Computed values

Formula, Space group, Case, Functional, Remark, Result
tetragonal SnZnCuAgTe4, I-4, "Mg replacing Cu, in the growth that favours it most", r2SCAN+rVV10 with HSE06 band edges, -, "formation energy (charge +1, Fermi level at VBM) 0.38 eV; formation energy (charge 0, Fermi level at VBM) 0.81 eV"
orthorhombic Al2SiO5, Pnnm, "Si self-interstitial, in the growth that favours it most", r2SCAN with HSE06 band edges, -, "formation energy (charge -2, Fermi level at VBM) 16.45 eV; formation energy (charge -3, Fermi level at VBM) 23.19 eV"
CdGeP2 chalcopyrite, -, "O replacing P, in the growth that favours it most", r2SCAN with HSE06 band edges, -, "formation energy (charge +1, Fermi level at VBM) 1.20 eV; formation energy (charge 0, Fermi level at VBM) 2.01 eV; formation energy (charge -1, Fermi level at VBM) 2.87 eV"
PbSnTe2, R3m, "interstitial H, in the growth that favours it most", r2SCAN+rVV10 with HSE06 band edges, further charges may be stable, "formation energy (charge +1, Fermi level at VBM) 1.67 eV; formation energy (charge -1, Fermi level at VBM) 1.22 eV"
orthorhombic PdS2, Pbca, "N replacing S, in the growth that favours it most", r2SCAN+rVV10 with HSE06 band edges, -, "formation energy (charge 0, Fermi level at VBM) 3.40 eV; formation energy (charge -1, Fermi level at VBM) 3.58 eV"
monoclinic BiPO4, P2_1/m, "H at an interstitial site, in the growth that favours it most", r2SCAN with HSE06 band edges, -, "formation energy (charge +1, Fermi level at VBM) -1.80 eV; formation energy (charge -1, Fermi level at VBM) 5.68 eV"
tetragonal Ba2OTe, P4/nmm, "Te vacancy, in the growth that favours it most", r2SCAN+rVV10 with HSE06 band edges, -, "formation energy (charge +2, Fermi level at VBM) -3.57 eV; formation energy (charge +1, Fermi level at VBM) -2.12 eV; formation energy (charge 0, Fermi level at VBM) 0.35 eV"
monoclinic CaTe2O5, P2_1/c, "Ni replacing Te, site 4e at 0.35 0.14 0.49, in the growth that favours it most", r2SCAN with HSE06 band edges, -, "formation energy (charge +2, Fermi level at VBM) 0.31 eV; formation energy (charge 0, Fermi level at VBM) 2.84 eV; formation energy (charge -1, Fermi level at VBM) 4.05 eV; formation energy (charge -2, Fermi level at VBM) 6.42 eV; formation energy (charge -3, Fermi level at VBM) 11.14 eV"